Computed values

Task: estimate the r²SCAN result for ordered Ge₀.₇₅Si₀.₂₅ (P3m1).
Answer: formation energy 0.02 eV/atom

Q: What does r²SCAN+U give for VCuO₃ (R3c)?
A: The formation energy is -1.74 eV/atom.

Q: What does r²SCAN give for Co₃Mn₄Po (P4mm)?
A: The formation energy is -0.09 eV/atom.

Q: What does r²SCAN give for BaCaZn (I4mm)?
A: The formation energy is -0.14 eV/atom.

Task: estimate the r²SCAN result for Zn₄Cu₂Pt (I4/mmm).
Answer: formation energy -0.22 eV/atom

Task: estimate the HSE result for Zr₃HfSi₂C₆ (P3m1) (remark: doubtful: it includes the strain energy of another functional's geometry).
Answer: formation energy -0.13 eV/atom

Task: estimate the r²SCAN result for Si₅P₆H₂ (I4̄3m).
Answer: formation energy -0.14 eV/atom

Q: What does r²SCAN+rVV10, corrected for spin-orbit coupling give for carlinite (dithallium sulfide)?
A: The formation energy is -0.35 eV/atom.
Experiment gives Tl2S (R-3) a formation enthalpy of -97.1 kJ/mol (298 K).

Q: What does rVV10 give for PbSn₅Se₈ (C2/m)?
A: The formation energy is -0.39 eV/atom.

Q: What does GGA-PBEsol give for CuLiK₄AsP (Cm)?
A: The formation energy is -0.38 eV/atom.

Task: estimate the LDA result for Sr2Cu2HgO2Se2 (I4/mmm).
Answer: formation energy -1.26 eV/atom

Task: estimate the r²SCAN+rVV10 result for BiGdOSe₂ (P4/nmm).
Answer: formation energy -1.87 eV/atom

Task: estimate the r²SCAN+U result for KNpO₁₁N₃ (C2/c).
Answer: formation energy -1.27 eV/atom

Q: What does HSEsol give for ordered Mg₀.₅Hg₀.₅O (R3̄m)?
A: The formation energy is -1.59 eV/atom.

Q: What does r²SCAN give for MnZr₃Si₂ (Pnma)?
A: The formation energy is -0.67 eV/atom.

Task: estimate the r²SCAN result for Al₄FeY (Pmma).
Answer: formation energy -0.39 eV/atom